Computed values

the (1 0 3) YNi5B2 surface (Immm, no. 71) was studied in r²SCAN (remark: on (103), nearest to Ni), where its dissociation barrier of adsorbed H2S (r2SCAN) equals 0.33 eV and its r2SCAN TS energy for H2S dissociation relative to the gas-phase molecule and clean surface equals -0.673 eV.